{"formula": "LaMgAlSiN₄", "sg": "P3₁, No. 144", "xc": "r2SCAN", "net spin moment [μB/atom]": 0.0}
{"formula": "C₂₄H₁₂B₂N₄S₄", "sg": "P1̄, No. 2", "xc": "r²SCAN+rVV10 shifted to the HSE06 gap", "index of refraction at 55° to the b-axis for a wavelength of 589 nm": 1.59, "n at 589 nm along the indicatrix axis 32° from the crystallographic c axis": 3.58, "index of refraction at 16° to the a-axis for a wavelength of 589 nm": 2.18}
{"formula": "Ta₄W₂Al₃C₃", "sg": "C2/c, No. 15", "xc": "r2SCAN", "shortest W–C distance [Å]": 2.13, "shortest Ta–C distance [Å]": 2.16, "shortest W–Al distance [Å]": 2.77}
{"formula": "ZnPtTeO6", "sg": "P-31c", "case": "electrons", "xc": "HSE06 + SOC", "S (600 K, doping 1e+18 cm⁻³) [uV/K]": -465, "S (600 K, doping 1e+19 cm⁻³) [uV/K]": -271, "S (600 K, doping 1e+20 cm⁻³) [uV/K]": -110, "S (600 K, doping 1e+21 cm⁻³) [uV/K]": -75}
{"formula": "Cr2Te3", "sg": "P-31c", "xc": "r2SCAN", "mass per unit volume [g/cm³]": 6.28, "ΔE vs. competing phases [meV atom⁻¹]": -8, "atomization energy per atom [eV/atom]": 3.22, "density of states at the Fermi level [per eV per atom]": 0.23, "lab value": "density = 7 g/cm³"}
{"formula": "La₃Ag₂Au₉", "sg": "Immm, No. 71", "xc": "r2SCAN", "La 5d partial density of states at the Fermi level per eV per La atom": 0.80, "La 4f partial density of states at the Fermi level per eV per La atom": 0.12, "Ag 4d partial density of states at the Fermi level per eV per Ag atom": 0.038, "Au 5d partial density of states at the Fermi level per eV per Au atom": 0.062}
{"formula": "Na₃YPa₂Te₆", "sg": "C2/m, No. 12", "xc": "r²SCAN+rVV10", "cell volume per atom [Å³/atom]": 31}
{"formula": "Zn₅SeTe₄", "sg": "Cm, No. 8", "case": "+3% uniaxial strain along [001], other dimensions held", "xc": "CHGNet 0.3.0 (machine-learned potential)", "strain energy per atom [meV atom⁻¹]": 5.212, "uniaxial normal stress (compression negative) [GPa]": 1.857}
{"formula": "amorphous Al₂O₃/CoPd interface", "xc": "r²SCAN with HSE06 band edges", "remark": "a learned potential made the glass; doubtful", "Φ_Bp [eV]": 3.548}
{"formula": "Al₅N₃O₃", "sg": "Pmm2, No. 25", "xc": "SevenNet-l3i5 (machine-learned potential)", "cell volume per atom [Å³/atom]": 12}
{"formula": "Cu3GaAl2Se6", "sg": "C2", "case": "Cu vacancy, site 2b at 0 0.25 0.5, in the growth that favours it most", "xc": "r²SCAN with HSE06 band edges", "formation energy with the Fermi level at midgap [eV]": -0.40}
{"formula": "Pd₅Ag₂Sb", "sg": "I4/mmm, No. 139", "xc": "r2SCAN", "cell volume per atom [Å³/atom]": 16}
{"formula": "MgCu₂GeTe₄", "sg": "Amm2, No. 38", "xc": "TM", "remark": "doubtful: it includes the strain energy of another functional's geometry", "ΔE vs. I4̄2m order [meV atom⁻¹]": 56.66}
{"formula": "YSnTe3", "sg": "C2/m", "xc": "r²SCAN+rVV10", "remark": "has imaginary modes; without LO-TO splitting", "maximum zone-center phonon frequency (no LO-TO splitting) [cm⁻¹]": 174}
{"formula": "AgCo₅S₈", "sg": "F4̄3m, No. 216", "case": "at 600 K", "xc": "r2SCAN", "force from third-order IFCs as % of that from second-order IFCs at classical thermal displacements": 22, "four-phonon share of heat-carrying phonon scattering in per cent": 9, "percentage of lattice thermal conductivity from wave-like tunnelling": 3}
{"formula": "Fe2RuI8", "sg": "C2/m", "xc": "r²SCAN+U+rVV10", "ΔE_f [eV/atom]": -0.2}
{"formula": "ZnGa2Se3S", "sg": "P1", "xc": "r2SCAN", "static ε_r": 10}
{"formula": "rhombohedral molybdenum disulphide", "xc": "r²SCAN + SOC", "remark": "The undoped crystal's own electrons and holes change the coefficient by 10 μV/K or more up to 10¹⁸ per cm³ at 900 K, and the second set's often at heavier doping and lower temperature too. Those values hang on the gap, and on giving electrons and holes the same relaxation time. r2SCAN usually makes a gap too narrow. HSE06 gives these bands a gap of 1.41 eV", "Seebeck coefficient S of the undoped material at 600 K [uV/K]": -70, "Seebeck coefficient S of the undoped material at 900 K [uV/K]": -33}
{"formula": "Na2BeF4", "sg": "P21/c", "xc": "r2SCAN", "per-axis rms displacement of Na atoms from equilibrium at 0 K [Å]": 0.066, "per-axis rms displacement of Be atoms from equilibrium at 0 K [Å]": 0.063, "per-axis rms displacement of F atoms from equilibrium at 0 K [Å]": 0.068}
{"formula": "Ca2MgPd3Sb4", "sg": "P-4m2", "xc": "r2SCAN", "ΔE_f [eV/atom]": -0.7}
{"formula": "CaLaCuSe2S", "sg": "Cmcm", "case": "holes", "xc": "HSE06 + SOC", "maximum S²σ/τ at 300 K for abs(S) ≥ 100 μV/K [×10¹⁰ W/(m K² s)]": 6.0}
{"formula": "C₁₇H₃₈N₄O₃", "sg": "P1, No. 1", "xc": "r²SCAN+rVV10", "n(N 2p) per atom summed over filled states": 3.5, "band center ε_2p − E_VBM of occupied N states [eV]": -4.16}
{"formula": "beryllium sulphide", "sg": "R3m, No. 160", "xc": "r2SCAN", "remark": "signs depend on the cell's orientation", "optical-phonon contribution to the Pockels tensor element r33 [pm/V]": 0.84, "optical-phonon contribution to the Pockels tensor element r22 [pm/V]": 0.46, "optical-phonon contribution to the Pockels tensor element r13 [pm/V]": -0.40, "optical-phonon contribution to the Pockels tensor element r51 [pm/V]": -0.40}
{"formula": "Cs₂HgFBr₃", "sg": "Immm, No. 71", "xc": "r2SCAN", "cell volume per atom [Å³/atom]": 35}
{"formula": "CaAuIn", "sg": "Pnma, No. 62", "xc": "r2SCAN", "pressure coefficient of the highest-frequency mode [cm-1/GPa]": 5.8, "mode Grüneisen parameter γ of the highest optical phonon": 1.94, "lowest mode Grüneisen constant from 50 cm-1 upwards": 1.1, "bulk modulus of elasticity [GPa]": 64}
{"formula": "CsCaCuH₄", "sg": "P2₁/m, No. 11", "xc": "HSE06", "calculated E_gap [eV]": 3.4}
{"formula": "Sr₃Y₂Ag₂O₅Se₂", "sg": "I4/mmm, No. 139", "xc": "TASK", "electron effective mass [m0]": 0.47}
{"formula": "Y2Fe9Al8", "sg": "R-3m", "case": "(0001) surface", "xc": "RPBE", "remark": "on the Al side of (0001), next to Fe and Y", "RPBE energy barrier for N₂ dissociation from the molecularly adsorbed state [eV]": 0.49, "dissociative chemisorption energy of N₂ with fragments on neighbouring sites at the RPBE level [eV]": -1.53}
{"formula": "MgPt₅Zn₄", "sg": "P4/mmm, No. 123", "xc": "r2SCAN", "worst-axis ρ_0λ [×10⁻¹⁶ Ω m²]": 13.6}
{"formula": "La₃CeCu₂O₈", "sg": "P4mm, No. 99", "xc": "r²SCAN+U", "net spin moment [μB/atom]": 0.0}
{"formula": "Zr3Ti2Ga3", "sg": "P63/mcm", "case": "dilute Cu solute", "xc": "r2SCAN", "remark": "it replaces Ga; with a chemical potential of -1.44 eV for the replaced atom", "enthalpy of solution from the pure element [eV]": 0.20}
{"formula": "TlHgBrF₂", "sg": "P2₁/m, No. 11", "xc": "r²SCAN+rVV10", "hull distance [meV atom⁻¹]": 18, "atomization energy per atom [eV/atom]": 2.69, "mass per unit volume [g/cm³]": 8.03, "spin-orbit-corrected formation energy per atom [eV/atom]": -1.378}